{"formula": "Fe₂P", "sg": "P6̄2m", "xc": "optB86b-vdW", "conventional cell volume (9 atoms) [Å³]": 98.37, "volume per atom [Å³]": 10.93}